cubic Ba$_2$ThTcO$_6$ (Fm$\bar{3}$m) was studied in r2SCAN meta-GGA, where its Curie–Weiss temperature equals -218 K. orthorhombic ZnFeRhO$_4$ (Imma) was studied in r²SCAN+U, where its Curie–Weiss temperature equals 13 K. Within r²SCAN+U, Ba3NiTa2O9 (P-3m1) is found to have a Curie–Weiss temperature of -5.3 K. Fe2OsCl8 (P1) was studied in r²SCAN+U+rVV10, where its Curie–Weiss temperature equals -67 K. triclinic Fe(CF$_3$SO$_3$)$_2$·6H$_2$O (P$\bar{1}$) was studied in r²SCAN+U+rVV10, where its Curie–Weiss temperature equals -0.14 K. Within r²SCAN+rVV10, monoclinic RbAcVS$_4$ (P2$_1$/m) is found to have a Curie–Weiss temperature of 8.7 K. monoclinic MnSb$_4$Se$_7$ (Cm) was studied in r²SCAN+rVV10, where its Curie–Weiss temperature equals -75 K. Within r²SCAN+rVV10, monoclinic CuHPO$_3$·2H$_2$O (P2$_1$/c) is found to have a Curie–Weiss temperature of -15 K. pyrite-type NiSe2 (Pa-3) was studied in r2SCAN meta-GGA, where its Curie–Weiss temperature equals -509 K. Within r2SCAN meta-GGA, Na6CoSe4 (P63mc) is found to have a Curie–Weiss temperature of -25 K. monoclinic RbWBr$_6$ (C2/c) was studied in r²SCAN+U+rVV10, where its Curie–Weiss temperature equals 1.1 K. Within r²SCAN+U, CoCr(PO4)2 (P21/m) is found to have a Curie–Weiss temperature of -194 K. monoclinic Fe$_2$(TeO$_3$)Cl$_2$ (P2$_1$/m) was studied in r²SCAN+U+rVV10, where its Curie–Weiss temperature equals -75 K. Within r²SCAN+rVV10, C22H28MnN6O10S2 (P-1) is found to have a Curie–Weiss temperature of -0.38 K. Within r2SCAN meta-GGA, CaIrVO6 (C2/c) is found to have a Curie–Weiss temperature of -40 K. monoclinic EuPtBr$_6$ (C2/c) was studied in r²SCAN+U, where its Curie–Weiss temperature equals 0.49 K. CsRb3Os2O8 (P-3m1) was studied in r2SCAN meta-GGA, where its Curie–Weiss temperature equals -17 K. monoclinic Sr$_3$Co$_3$O$_8$ (Cm) was studied in r2SCAN meta-GGA, where its Curie–Weiss temperature equals -355 K. NaV2O5 (Pmn21) was studied in r²SCAN+U, where its Curie–Weiss temperature equals -45 K. Within r2SCAN meta-GGA, monoclinic Na$_2$MnZr$_2$S$_6$ (C2/m) is found to have a Curie–Weiss temperature of -16 K. Within r²SCAN+U, orthorhombic Ni$_2$(O$_3$)(SO$_4$) (Pmn2$_1$) is found to have a Curie–Weiss temperature of -43 K. Within r²SCAN+U, monoclinic LaCoB$_5$O$_{10}$ (P2$_1$/c) is found to have a Curie–Weiss temperature of 8.0 K. Within r²SCAN+rVV10, triclinic C$_{12}$H$_{12}$Br$_6$N$_6$Re (P$\bar{1}$) is found to have a Curie–Weiss temperature of -7.0 K. Within r2SCAN meta-GGA, monoclinic TlCoZrS$_3$ (P2$_1$/m) is found to have a Curie–Weiss temperature of -331 K. Within r²SCAN+U, sarcopside-type Co$_3$(PO$_4$)$_2$ (P2$_1$/c) is found to have a Curie–Weiss temperature of -34 K. In the lab, it shows a Curie-Weiss temperature of -20 K (magnetic susceptibility). triclinic OsHCl$_6$ (P$\bar{1}$) was studied in r²SCAN+rVV10, where its Curie–Weiss temperature equals -188 K. Within r2SCAN meta-GGA, monoclinic BaLaCoO$_4$ (Cm) is found to have a Curie–Weiss temperature of 607 K. Within r²SCAN+U, monoclinic Cu$_2$(OH)$_3$Cl (C2/m) is found to have a Curie–Weiss temperature of -69 K. Within r2SCAN meta-GGA, tetragonal CuAsO$_4$ (I4$_1$md) is found to have a Curie–Weiss temperature of -1020 K. monoclinic Ba$_2$VF$_6$ (P2$_1$/c) was studied in r²SCAN+U, where its Curie–Weiss temperature equals -1.0 K. Within r2SCAN meta-GGA, orthorhombic Sc$_6$PdIn$_5$ (Cmmm) is found to have a Curie–Weiss temperature of 108 K. Within r²SCAN+U, Cs2RbTiF6 (P-1) is found to have a Curie–Weiss temperature of -0.27 K.